{"compound": "monoclinic CaBiSbF8", "space_group": "Cm", "method": "r²SCAN+D3(BJ)", "lowest optical phonon at the zone centre (negative if imaginary) [cm⁻¹]": 40.02}
{"compound": "cubic ScLiZnAl", "space_group": "F-43m", "method": "PBEsol", "elastic constant C44 [GPa]": 67.31, "Drude plasma energy (mean over directions) [eV]": 4.563, "resistivity times mean free path, ρλ (mean over directions) [10⁻¹⁶ Ω m²]": 13.31, "Poisson's ratio (Hill average)": 0.224, "longitudinal speed of sound in a polycrystal [km/s]": 6.064, "transverse speed of sound in a polycrystal [km/s]": 3.619}
{"compound": "orthorhombic Pd8Ga2Te", "space_group": "Immm", "method": "r2SCAN", "plasma frequency [eV]": 4.14, "rms Fermi velocity [×10⁵ m/s]": 5.31, "resistivity times mean free path [×10⁻¹⁶ Ω m²]": 16.3, "lowest plasma frequency [eV]": 3.89, "highest plasma frequency [eV]": 4.36, "resistivity times mean free path along best axis [×10⁻¹⁶ Ω m²]": 14.9}
{"compound": "rhombohedral Sr2P2Se6", "space_group": "R-3", "method": "r²SCAN+rVV10", "calculated least direct gap [eV]": 2.76}
{"compound": "orthorhombic V2MoRh", "space_group": "Cmcm", "method": "r2SCAN", "field gradient Vzz (V) [×10²¹ V/m²]": 0.27, "field gradient's asymmetry (V)": 0.42, "quadrupole coupling size (V) [MHz]": 0.339, "highest NQR line (V) [MHz]": 0.071, "field gradient Vzz (Mo) [×10²¹ V/m²]": 3.37, "field gradient's asymmetry (Mo)": 0.33}
{"compound": "cubic K2NiPbN6O12", "space_group": "Fm-3", "system": "P_N defect, 1 in 12", "method": "LDA", "calculated widest gap near the Fermi level [eV]": 0.745, "calculated gap between filled and empty levels [eV]": 0.745}
{"compound": "beta-Si3N4", "space_group": "P63/m", "system": "C on Si's site next to interstitial H", "method": "PBE0", "binding energy (positive if they attract) (C_Si(0) + H_i(+1) → C_Si–H_i(+1)) [eV]": 1.00, "binding energy (positive if they attract) (C_Si(0) + H_i(-1) → C_Si–H_i(-1)) [eV]": 1.90, "binding energy (positive if they attract) (C_Si(-2) + H_i(-1) → C_Si–H_i(-3)) [eV]": 1.33}
{"compound": "monoclinic AlNbO3", "space_group": "C2/m", "method": "r2SCAN", "volume [Å³/atom]": 11.1}
{"compound": "rhombohedral ZnScS2", "space_group": "R-3m", "method": "PBEsol", "lowest optical phonon at the zone centre (negative if imaginary) [cm⁻¹]": 94.24, "resistivity from phonons at 300 K (in the basal plane) [μΩ cm]": 62.81, "resistivity from phonons at 300 K (along c) [μΩ cm]": 50.59, "electron-phonon coupling constant λ": 0.501, "electrons' mean free path at 300 K [nm]": 3.426}
{"compound": "monoclinic HgMoO4", "space_group": "C2/c", "system": "on the lattice of MnMoO4", "method": "HSE06", "calculated smallest direct gap [eV]": 2.923}
{"compound": "amorphous Si0.87B0.13O1.935", "method": "r²SCAN+rVV10", "remark": "a learned potential made the glass; the cells have voids", "harmonic heat capacity (100 K) [J/(g K)]": 0.265, "harmonic heat capacity (150 K) [J/(g K)]": 0.414, "harmonic heat capacity (200 K) [J/(g K)]": 0.542, "harmonic heat capacity (250 K) [J/(g K)]": 0.651, "harmonic heat capacity (300 K) [J/(g K)]": 0.745, "harmonic heat capacity (400 K) [J/(g K)]": 0.890}
{"compound": "MnCrF4", "space_group": "P21/c", "method": "r²SCAN+U and HSE06", "highest polar longitudinal frequency [cm-1]": 589}
{"compound": "Sr6TaO8", "space_group": "Fm-3m", "system": "neutral Sr vacancy, Sr-rich", "method": "r2SCAN", "unrelaxed formation energy [eV]": 1.93, "change of net moment [μB]": -1.9}
{"compound": "rhombohedral Pt2AgB", "space_group": "R-3m", "method": "r2SCAN", "permittivity at 633 nm (ε1)": -7.4, "permittivity at 633 nm (ε2)": 15}
{"compound": "orthorhombic TiCoPt", "space_group": "Cmcm", "system": "compare: mixture", "method": "LDA against the same mixture relaxed again", "energy in LDA above the mixture of its competing phases [meV per atom]": -60}
{"compound": "cubic Rb2KAlF6", "space_group": "Fm-3m", "experiment": "density 3.554 g/cm³ (elpasolite, single crystal, 293 K, X-ray density, single-crystal X-ray diffraction)", "method": "r2SCAN", "shear modulus [GPa]": 21.7, "Young's modulus [GPa]": 56.2, "Poisson ratio": 0.29, "density [g/cm³]": 3.60, "hydrostatic bulk modulus [GPa]": 45.2, "universal anisotropy index": 1.1}
{"compound": "bilayer NaSnPO3F(OH)", "method": "r²SCAN+rVV10", "work of separation [J/m²]": 0.566, "shear stiffness [GPa/nm]": 30.8, "gap between the layers' outermost nuclei [Å]": 0.217}
{"compound": "cubic GaN", "system": "+1% biaxial strain in the (110) plane", "experiment": "unstrained GaN (zincblende, F-43m): band gap 3.27 eV (direct)", "method": "RS-DDH", "calculated smallest direct gap [eV]": 2.879}
{"compound": "BaMoO3(SeO3)", "space_group": "P21/c", "system": "La on Ba's site", "method": "HSE06", "remark": "further charges may be stable", "transition level above valence band (+1/0) [eV]": 3.29, "transition level below conduction band (+1/0) [eV]": 1.13}
{"compound": "Ca3PCl3 perovskite", "method": "r2SCAN", "net moment [μB/atom]": 0.00}
{"compound": "CdLaYAl", "space_group": "F-43m", "system": "on the lattice of MgLaYAl", "method": "PET-MAD-S 1.6 (machine-learned potential)", "lowest optical phonon at the zone centre (negative if imaginary) [cm⁻¹]": 88.04}
{"compound": "monoclinic Cs12Ag5BiAuTa5Te20Se4", "space_group": "C2", "method": "r2SCAN", "volume [Å³/atom]": 41.7}
{"compound": "LiAcI4", "space_group": "C2/m", "method": "r²SCAN+rVV10", "electron mass (along b) [m_e]": 0.40, "electron mass (along a) [m_e]": 1.8}
{"compound": "PbCd3S4", "space_group": "Pm", "system": "neutral Pb vacancy, 32-atom cell", "method": "HSE06", "calculated widest gap near the Fermi level [eV]": 1.938, "calculated gap between filled and empty levels [eV]": 1.938}